formula & space group & system & theory & density of states within about 0.4 eV of the Fermi energy [states/eV per atom] \\
\hline
TiNbSi4 & F222 & Hf substituting for Ti, 1 in 6 & DFT-PBEsol & 0.269 \\